First-principles data

We ran PBEsol+DMFT on a (100)-oriented Co3PtNi2 surface in C2/m (11.4 Å thick film) and found that its Sommerfeld coefficient γ is 155.76 mJ/(mol K²).